Computed values

formula, space group, functional, computed band-gap energy [eV]
PuZnBaO₅, "C2/c, No. 15", HSE06, 2.47